[r2SCAN+rVV10] Ra3SiO in Pnma: unit-cell volume (Z = 4) = 669.4 Å³
[PBE] Cr2YCsO6 in P4/mmm: volume of the conventional unit cell = 117.3 Å³, number of formula units Z = 1
[MACE-MPA-0 (machine-learned potential)] NiTi2 in Fmmm: cell volume V (12 atoms) = 177.5 Å³
[PBEsol] HgPbSe2 in P3m1: unit cell volume = 116.6 Å³, number of formula units Z = 1
[r2SCAN] CuZn2GaS4 in I-42m: unit cell volume = 305.1 Å³, number of formula units Z = 2
[r2SCAN+rVV10] Sn2Cd2Sb3P in C2: conventional cell volume = 509.3 Å³, number of formula units Z = 2, volume per atom = 31.83 Å³
[r2SCAN+D3(BJ)-ATM] YKO2 in P6_3/mmc: unit cell volume = 126.9 Å³, number of formula units Z = 2, volume per atom = 15.87 Å³
[r2SCAN+D3(BJ)-ATM] Cu3AsS2Se2 in C2: cell volume V (Z = 2) = 311.0 Å³
[EAM (force field)] CoMo2 in Fm-3m: conventional cell volume (12 atoms) = 205.4 Å³
[PET-OMat-S (machine-learned potential)] RbCuCrN2 in P-4m2: cell volume = 81.48 Å³, number of formula units Z = 1
[RPBE] HfO2 in P4_2/nmc: unit cell volume (Z = 2) = 69.73 Å³
[PBEsol] AgYO3 in R-3c: conventional cell volume (hexagonal axes) = 369.3 Å³, number of formula units Z = 6
[PET-OMAD-S (machine-learned potential)] MoNb in Cmmm: unit cell volume (4 atoms) = 65.25 Å³
[r2SCAN] Ca4Rb2KCsAs4 in I4mm: cell volume = 846.8 Å³, number of atoms in the cell = 24
[MACE-MPA-0 (machine-learned potential)] Ti3ZrN4O2 in Amm2: cell volume = 307.1 Å³, number of atoms in the cell = 20
[LDA] NbTa3O10 in Pm: unit cell volume = 232.8 Å³, number of atoms in the cell = 14
[OFR2] Ni2MoNbTi4 in P4/mmm: unit cell volume (Z = 1) = 117.6 Å³
[r2SCAN+U] CrF3 in R-3c: unit cell volume (hexagonal axes) = 926.6 Å³, number of formula units Z = 18
[HSE06] Ruddlesden-Popper Ti2Ca3O7: unit cell volume = 568.8 Å³, number of atoms in the cell = 48
[PBEsol] ScSbSe in P4/nmm: cell volume = 139.1 Å³, number of formula units Z = 2
[PET-MAD-S 1.6+D3(BJ) (machine-learned potential)] Sb4S3Te3 in C2/m: unit cell volume = 574.0 Å³, number of atoms in the cell = 20
[r2SCAN+rVV10] RuLa2CN2 in Immm: unit-cell volume = 187.2 Å³, number of atoms in the cell = 12
[HSE06] AgMgCsS2 in Cmme: cell volume V (20 atoms) = 563.7 Å³
[r2SCAN] Rh3MnC in Pm-3m: volume of the conventional unit cell = 65.35 Å³, number of atoms in the cell = 5